Computed values

r2SCAN+rVV10 gives the (102) surface of Cd4Te2SeS in I-42m (ending in Cd4Te2SeS over Cd4Te2SeS) a calculated electronic band gap of the surface of 0.93 eV. r2SCAN predicts that the (0001) surface of LaIr3Si7 in R-3c (ending in half a plane of La over 3 Si) has a calculated electronic band gap of the surface of 0.00 eV. r2SCAN predicts that the (1 0 5) Hf3Ba4O10 surface in I4/mmm (top layer a half-occupied layer of Ba2O, then O) has a calculated electronic band gap of the surface of 2.41 eV. r2SCAN+rVV10 predicts that the (1 1 1) Na2SO4·8H2O surface in P-1 (top layer a half-occupied layer of O2H2, then NaH2) has a calculated electronic band gap of the surface of 5.33 eV. r2SCAN+U gives the (01-15) SrNi2As2O8 surface in R-3 (top layer O, then 2 O) a calculated electronic band gap of the surface of 2.44 eV. r2SCAN gives the (1 1 0) Ta2MgO6 surface in P42/mnm (top layer 2 O, then O) a calculated electronic band gap of the surface of 3.40 eV. r2SCAN predicts that the (001) surface of MgRuO4 in P2/c (ending in half a plane of O over half a plane of O, O, MgRu, O, O, O and O) has a calculated electronic band gap of the surface of 0.00 eV. r2SCAN gives the (110) surface of BaSr3O4 in Pm-3m (ending in half a plane of Sr2O2 over BaSrO2) a calculated electronic band gap of the surface of 2.29 eV. r2SCAN predicts that the (0 1 0) marcasite-type RuSb2 surface (top layer Sb, then Ru) has a calculated electronic band gap of the surface of 0.00 eV. r2SCAN+U predicts that the (1 0 0) Mg2TiO5B surface in Pbam (top layer a half-occupied layer of Mg, then 2 O, O, 2 O, B, Ti, Ti, B, 2 O, O, 2 O, 4 Mg and 2 O) has a calculated electronic band gap of the surface of 0.95 eV. r2SCAN predicts that the (1 0 2) In3Rb2 surface in I4/mmm (top layer RbIn2, then Rb2In2) has a calculated electronic band gap of the surface of 0.00 eV.